Formula & Space group & Functional & Result \\
\hline
tetragonal SnF2 & - & DFT (PBEsol) & volume of the conventional unit cell 209.9 Å³; number of atoms in the cell 12 \\
TiV3Mn8 & P-4m2 & DFT (PBEsol) & conventional cell volume (Z = 1) 139.1 Å³ \\
Hf4C2TeSe & P-6m2 & HSE06 hybrid DFT & volume of the unit cell 132.9 Å³; number of formula units Z 1 \\
YbPd2Ge2 & I4/mmm & r2SCAN meta-GGA & cell volume (10 atoms) 183.3 Å³; volume per atom 18.33 Å³ \\
CsRhTe2 & R-3m & PBEsol0 & unit cell volume (hexagonal axes, 12 atoms) 353.8 Å³; volume per atom 29.48 Å³ \\
HfAg & P4/nmm & LAK & unit cell volume 81.92 Å³; number of formula units Z 2 \\
CaMnAs2 & Imm2 & r2SCAN meta-GGA & unit cell volume 340.0 Å³; number of atoms in the cell 16 \\
ThSi & Pnma & rVV10 & unit cell volume 198.9 Å³; number of atoms in the cell 8 \\
cubic CaZrO3 & Pm-3m & DFT (PBEsol) & conventional cell volume 68.95 Å³; number of formula units Z 1 \\
FeCo2Pt & Pmmm & EAM (force field) & volume of the conventional unit cell 47.25 Å³; number of formula units Z 1 \\
Zr3MoSi4O16 & Pmm2 & r2SCAN meta-GGA & conventional cell volume 259.9 Å³; number of formula units Z 1; volume per atom 10.83 Å³ \\
K2CaZrS4 & P2/m & DFT-LDA & conventional cell volume 185.2 Å³; number of atoms in the cell 8 \\
SnSiGe3 & C2/m & r2SCAN meta-GGA & cell volume V 487.6 Å³; number of atoms in the cell 20 \\
Ag2CdSnSe2Te2 & Fmm2 & r2SCAN meta-GGA & cell volume V 989.0 Å³; number of formula units Z 4 \\
SrRuO3 & Imma & DFT (PBEsol) & unit cell volume (20 atoms) 238.1 Å³ \\
CaCoH3 & Pm-3m & r2SCAN meta-GGA & unit cell volume 43.75 Å³; number of formula units Z 1; volume per atom 8.750 Å³ \\
Sr3LaAl8 & R3m & r2SCAN meta-GGA & unit cell volume (hexagonal axes) 833.4 Å³; number of formula units Z 3; volume per atom 23.15 Å³ \\
CuAlSnTe4 & I-4 & DFT-LDA & unit cell volume (Z = 2) 417.9 Å³; volume per atom 29.85 Å³ \\
Hf3Co2 & C2/m & r2SCAN meta-GGA & volume of the unit cell (20 atoms) 344.6 Å³ \\
C18H14CuN8O8S2 & P-1 & r2SCAN+rVV10 & volume of the conventional unit cell (51 atoms) 516.1 Å³ \\
Yb2GdIn3 & P-3m1 & DFT (PBEsol) & cell volume (Z = 1) 156.1 Å³ \\
FeAlF5 & Immm & DFT (PBEsol) & unit-cell volume (Z = 2) 164.8 Å³; volume per atom 11.77 Å³ \\
InVO2 & R-3m & HSE06 hybrid DFT & volume of the conventional unit cell (hexagonal axes) 155.1 Å³; number of atoms in the cell 12; volume per atom 12.92 Å³ \\
YGa & Cmcm & DFT-LDA & unit cell volume 179.9 Å³; number of formula units Z 4 \\
B20 NiSi & P213 & r2SCAN meta-GGA & unit-cell volume (8 atoms) 89.00 Å³; volume per atom 11.12 Å³ \\
NaHF2 & R-3m & DFT (PBEsol) & unit-cell volume (hexagonal axes, Z = 3) 143.0 Å³ \\
CdZn2Se3 & P3m1 & r2SCAN meta-GGA & unit cell volume 296.9 Å³; number of formula units Z 2 \\
Na2AgAsS4 & Pmn21 & r2SCAN meta-GGA & unit cell volume (16 atoms) 397.4 Å³; volume per atom 24.84 Å³ \\
FeNb2O3 & P4/mmm & r2SCAN meta-GGA & volume of the unit cell 70.98 Å³; number of atoms in the cell 6 \\
Zr3Se & Cmcm & DFT (PBEsol) & unit cell volume (Z = 4) 321.1 Å³; volume per atom 20.07 Å³ \\
ScPd5Ge2 & Immm & r2SCAN meta-GGA & cell volume 263.5 Å³; number of formula units Z 2 \\
Sc8BiSbSe6 & Cmmm & DFT (PBEsol) & unit cell volume 677.6 Å³; number of formula units Z 2 \\